First-principles data

With r²SCAN, we obtain for hexagonal Ti2AlB in P63/mmc a unit cell volume of 120.2 Å³, a number of formula units Z of 2 and a volume per atom of 15.02 Å³. With revTPSS, we obtain for Mo2N in P4/nmm a unit cell volume (Z = 2) of 70.92 Å³ and a volume per atom of 11.82 Å³. With MEAM (force field), we obtain for monoclinic Co3Pd in C2/m a cell volume (Z = 4) of 195.6 Å³. Calculations on cubic ZrPd2In in Fm-3m with r²SCAN yield a unit cell volume (Z = 4) of 285.0 Å³ and a volume per atom of 17.81 Å³. Calculations on monoclinic LaWN3 (lanthanum tungsten nitride) in C2/c with r²SCAN yield a unit cell volume (Z = 8) of 662.8 Å³. With r²SCAN+rVV10, we obtain for tetragonal Mg2SiS4 in I-4 a volume of the conventional unit cell of 306.2 Å³ and a number of formula units Z of 2. With PET-OMat-S (machine-learned potential), we obtain for tetragonal Pd4PtAg4 in I4/mmm a cell volume V (Z = 2) of 293.4 Å³. Calculations on CsKAuP in P21/m with PET-OMat-S (machine-learned potential) yield a unit-cell volume of 267.4 Å³ and a number of atoms in the cell of 8.